Simulation summary

Sc2Rh5ZnGe2 [P4/mbm] was studied in r2SCAN, where its field gradient Vzz (Sc) equals -2.11 ×10²¹ V/m², its field gradient's asymmetry (Sc) equals 0.31, its quadrupole coupling size (Sc) equals 11.2 MHz, its highest NQR line (Sc) equals 2.38 MHz, its field gradient Vzz (Zn) equals -0.21 ×10²¹ V/m² and its field gradient's asymmetry (Zn) equals 0.00.